DFT results

With r2SCAN+rVV10 with HSE06 band edges, we obtain for the Ba3SiO5(112) (I4/mcm)/PbTi3O7(100) (P21/m) heterojunction a valence offset (film less substrate) of 0.66 eV and a conduction offset (film less substrate) of 2.31 eV.
With r2SCAN+rVV10 with HSE06 band edges, we obtain for the Ge(110) (Fd-3m)/AlF3(10-14) (R-3c) heterojunction a valence offset (film less substrate) of 7.66 eV and a conduction offset (film less substrate) of -2.41 eV.
With r2SCAN+rVV10 with HSE06 band edges, we obtain for the CaMg2Sb2(0001) (P-3m1)/Li2Se(110) (Fm-3m) heterojunction, coincidence cell 3 a valence offset (film less substrate) of 1.59 eV and a conduction offset (film less substrate) of -0.913 eV.
With r2SCAN+rVV10 with dielectric-dependent hybrid r2SCAN band edges, we obtain for the Si3Ge(112) (P-4m2) [diamond structure (110)]/CuCl(110) (F-43m) heterojunction (remark: this method missed its lab check) a valence offset (film less substrate) of 1.23 eV and a conduction offset (film less substrate) of -1.01 eV.
Calculations on the BAs(110) (F-43m)/GaBO3(10-14) (R-3c) heterojunction with r2SCAN+rVV10 with HSE06 band edges yield a valence offset (film less substrate) of 4.29 eV and a conduction offset (film less substrate) of -0.267 eV.
Calculations on the MgGeP2(100) (I-42d)/ZnO(11-20) (P63mc) heterojunction with r2SCAN+rVV10 with HSE06 band edges yield a valence offset (film less substrate) of 1.65 eV and a conduction offset (film less substrate) of 1.21 eV.
Calculations on the MgGeAs2(001) (I-42d)/CdSnP2(100) (I-42d) heterojunction, coincidence cell 3 with r2SCAN+rVV10 with HSE06 band edges (remark: not checked against measurements) yield a valence offset (film less substrate) of 0.21 eV and a conduction offset (film less substrate) of 0.53 eV.
With r2SCAN+rVV10 with HSE06 band edges, we obtain for the Zr3GeO8(001) (I-42m)/HfO2(001) (P42/nmc) heterojunction a valence offset (film less substrate) of 0.00 eV and a conduction offset (film less substrate) of -0.59 eV.
Calculations on the Cu2CdGeTe4(110) (I-42m)/SiO2(100) (I-42d) heterojunction with r2SCAN+rVV10 with HSE06 band edges yield a valence offset (film less substrate) of 4.05 eV and a conduction offset (film less substrate) of -3.25 eV.
With r2SCAN+rVV10 with HSE06 band edges, we obtain for P-3m1 CaMg2N2(0001) on Imma Zn2SnO4(101) [spinel (111)] a valence offset (film less substrate) of 2.42 eV and a conduction offset (film less substrate) of 2.91 eV.
With r2SCAN+rVV10 with HSE06 band edges, we obtain for P21/m ZrSe3(001) on P-3m1 ZrSe2(0001) a valence offset (film less substrate) of 0.10 eV and a conduction offset (film less substrate) of 0.20 eV.
Calculations on the Tm2O2S(01-11) (P-3m1)/MgPdF6(01-12) (R-3) heterojunction with r2SCAN+rVV10 with HSE06 band edges (remark: 4f levels left out) yield a valence offset (film less substrate) of 3.35 eV and a conduction offset (film less substrate) of 3.25 eV.
Calculations on the LiI(111) (Fm-3m)/MoS2(0001) (P63/mmc) heterojunction with r2SCAN+rVV10 with HSE06 band edges yield a valence offset (film less substrate) of 0.299 eV and a conduction offset (film less substrate) of 3.82 eV.
Calculations on the Ag3PO4(110) (P-43n)/TiPtSn(110) (F-43m) heterojunction with r2SCAN+rVV10 with HSE06 band edges yield a valence offset (film less substrate) of -1.19 eV and a conduction offset (film less substrate) of -0.625 eV.
With r2SCAN+rVV10 with HSE06 band edges, we obtain for the OsAs2(010) (Pnnm)/CsCl(110) (Pm-3m) heterojunction a valence offset (film less substrate) of 1.29 eV and a conduction offset (film less substrate) of -4.05 eV.
Calculations on the MgF2(100) (P42/mnm)/PrN(100) (Fm-3m) heterojunction with r2SCAN+rVV10 with HSE06 band edges (remark: 4f levels left out) yield a valence offset (film less substrate) of -7.77 eV and a conduction offset (film less substrate) of 1.45 eV.